When NaPrTiO4 (space group P4/nmm) is calculated with DFT (r2SCAN), the rms displacement of Na along c at 298 K is 0.109 Å, the Na RMS displacement ⊥ c at 298 K is 0.160 Å, the rms displacement of Pr along c at 298 K is 0.067 Å, the Pr RMS displacement ⊥ c at 298 K is 0.073 Å, the rms displacement of Ti along c at 298 K is 0.076 Å and the Ti RMS displacement ⊥ c at 298 K is 0.061 Å.